DFT results

Ba5RhBr5 (C2/m, No. 12) by r2SCAN+rVV10 shifted to the HSE06 gap -> refractive index at 589 nm in a direction 3° from the b axis 2.00, RI at 589 nm (38° from the c axis) 2.27, principal refractive index at 589 nm (20° from a) 2.51
Rb3KZn2Sn2 (Pm, No. 6) by r2SCAN shifted to the HSE06 gap -> RI at 589 nm (31° from the c axis) 3.48, refractive index along the b axis at 589 nm 4.22, principal refractive index at 589 nm (49° from a) 5.05
Na2PbNiF6 (C2/m, No. 12) by r2SCAN+U shifted to the HSE06 gap -> refractive index along the b axis at 589 nm 1.59, RI at 589 nm (26° from the c axis) 1.60, principal refractive index at 589 nm (59° from a) 1.60
C12H15NO5 (P2_1, No. 4) by r2SCAN+rVV10 shifted to the HSE06 gap -> refractive index along the b axis at 589 nm 1.58, RI at 589 nm (31° from the c axis) 1.73, principal refractive index at 589 nm (40° from a) 1.97